Simulation summary

| Crystal | Space group | Case | Theory | Remark | Mean phonon thermal conductivity κ_ph at 300 K calculated using r2SCAN with a Hubbard U correction [W/(m K)] | Lowest directional κ_L at 300 K (r2SCAN+U, phonon BTE) [W/(m K)] | Lattice thermal conductivity anisotropy κ_max/κ_min at 300 K (r2SCAN+U, BTE) |
|---|---|---|---|---|---|---|---|
| CdCuMn2O6 | C2/m, #12 | temperature: 300 | Boltzmann equation in r2SCAN+U | without scattering by spins | 8.77 | 5.91 | 1.75 |